DFT results

With r2SCAN + SOC, we obtain for mobile electrons in CaMgP2Sr (Cmc2_1, orthorhombic) a highest power factor over relaxation time (with a coefficient of at least 100 microvolt per K, 300 K) of 3.7 ×10¹⁰ W/(m K² s), a highest power factor over relaxation time (with a coefficient of at least 100 microvolt per K, 600 K) of 10 ×10¹⁰ W/(m K² s) and a highest power factor over relaxation time (with a coefficient of at least 100 microvolt per K, 900 K) of 23 ×10¹⁰ W/(m K² s).
With HSE06 + SOC, we obtain for mobile electrons in B3H15NY (Cmc2_1, orthorhombic) a highest power factor over relaxation time (300 K) of 9.3 ×10¹⁰ W/(m K² s), a highest power factor over relaxation time (600 K) of 19 ×10¹⁰ W/(m K² s) and a highest power factor over relaxation time (900 K) of 28 ×10¹⁰ W/(m K² s).
Calculations on holes in orthorhombic CuS (Cmcm) with HSE06 + SOC yield a highest power factor over relaxation time (300 K) of 0.69 ×10¹⁰ W/(m K² s), a highest power factor over relaxation time (600 K) of 2.9 ×10¹⁰ W/(m K² s) and a highest power factor over relaxation time (900 K) of 7.2 ×10¹⁰ W/(m K² s).
Calculations on p-type carriers in AlF6InSn (Cm, monoclinic) with r2SCAN + SOC yield a highest power factor over relaxation time (300 K) of 17 ×10¹⁰ W/(m K² s), a highest power factor over relaxation time (600 K) of 18 ×10¹⁰ W/(m K² s) and a highest power factor over relaxation time (900 K) of 16 ×10¹⁰ W/(m K² s).
Calculations on mobile electrons in Se3Y2 (C2/m, monoclinic) with r2SCAN + SOC yield a highest power factor over relaxation time (300 K) of 11 ×10¹⁰ W/(m K² s), a highest power factor over relaxation time (600 K) of 28 ×10¹⁰ W/(m K² s) and a highest power factor over relaxation time (900 K) of 45 ×10¹⁰ W/(m K² s).
Calculations on mobile electrons in SSe2Sr3 (P-3m1, trigonal) with HSE06 + SOC yield a highest power factor over relaxation time (300 K) of 10 ×10¹⁰ W/(m K² s), a highest power factor over relaxation time (600 K) of 29 ×10¹⁰ W/(m K² s) and a highest power factor over relaxation time (900 K) of 52 ×10¹⁰ W/(m K² s).
Calculations on p-type carriers in hexagonal H3O3Pr with r2SCAN + SOC yield a highest power factor over relaxation time (300 K) of 5.1 ×10¹⁰ W/(m K² s), a highest power factor over relaxation time (600 K) of 15 ×10¹⁰ W/(m K² s) and a highest power factor over relaxation time (900 K) of 24 ×10¹⁰ W/(m K² s).
With HSE06 + SOC, we obtain for electrons in Ge4TeSe3 (Pmn21) a highest power factor over relaxation time (with a coefficient of at least 100 microvolt per K, 300 K) of 7.7 ×10¹⁰ W/(m K² s) and a highest power factor over relaxation time (with a coefficient of at least 100 microvolt per K, 600 K) of 41 ×10¹⁰ W/(m K² s).
Calculations on electrons in Ag2AlBS4 (I-4) with HSE06 + SOC yield a highest power factor over relaxation time (300 K) of 3.4 ×10¹⁰ W/(m K² s), a highest power factor over relaxation time (600 K) of 16 ×10¹⁰ W/(m K² s) and a highest power factor over relaxation time (900 K) of 40 ×10¹⁰ W/(m K² s).
With r2SCAN + SOC, we obtain for p-type carriers in As2O6Pb (P-31m, trigonal) a highest power factor over relaxation time (with a coefficient of at least 100 microvolt per K, 600 K) of 25 ×10¹⁰ W/(m K² s).
With r2SCAN + SOC, we obtain for p-type carriers in H4O6P2Sr (P-1, triclinic) (remark: The holes are so heavy that they may hop rather than move in bands, which the calculation assumes) a highest power factor over relaxation time (300 K) of 11 ×10¹⁰ W/(m K² s), a highest power factor over relaxation time (600 K) of 13 ×10¹⁰ W/(m K² s) and a highest power factor over relaxation time (900 K) of 12 ×10¹⁰ W/(m K² s).
Calculations on p-type carriers in ordered ZnSe0.25S0.75 (R3m, rhombohedral) with r2SCAN + SOC yield a highest power factor over relaxation time (with a coefficient of at least 100 microvolt per K, 300 K) of 3.4 ×10¹⁰ W/(m K² s) and a highest power factor over relaxation time (with a coefficient of at least 100 microvolt per K, 600 K) of 9.9 ×10¹⁰ W/(m K² s).
With HSE06 + SOC, we obtain for mobile electrons in F6PaRb (Cmme, orthorhombic) (remark: The electrons are so heavy that they may hop rather than move in bands, which the calculation assumes) a highest power factor over relaxation time (300 K) of 8.3 ×10¹⁰ W/(m K² s), a highest power factor over relaxation time (600 K) of 7.7 ×10¹⁰ W/(m K² s) and a highest power factor over relaxation time (900 K) of 6.3 ×10¹⁰ W/(m K² s).
Calculations on mobile electrons in ordered Mg0.5Hg0.5Te (P-4m2, tetragonal) with r2SCAN + SOC yield a highest power factor over relaxation time (with a coefficient of at least 100 microvolt per K, 300 K) of 1.2 ×10¹⁰ W/(m K² s), a highest power factor over relaxation time (with a coefficient of at least 100 microvolt per K, 600 K) of 4.1 ×10¹⁰ W/(m K² s) and a highest power factor over relaxation time (with a coefficient of at least 100 microvolt per K, 900 K) of 21 ×10¹⁰ W/(m K² s).
With HSE06 + SOC, we obtain for electrons in BaTa2N4 (Cc) a highest power factor over relaxation time (300 K) of 13 ×10¹⁰ W/(m K² s), a highest power factor over relaxation time (600 K) of 26 ×10¹⁰ W/(m K² s) and a highest power factor over relaxation time (900 K) of 31 ×10¹⁰ W/(m K² s).
Calculations on holes in Al2Se2S (Imm2) with r2SCAN + SOC yield a highest power factor over relaxation time (300 K) of 11 ×10¹⁰ W/(m K² s), a highest power factor over relaxation time (600 K) of 24 ×10¹⁰ W/(m K² s) and a highest power factor over relaxation time (900 K) of 32 ×10¹⁰ W/(m K² s).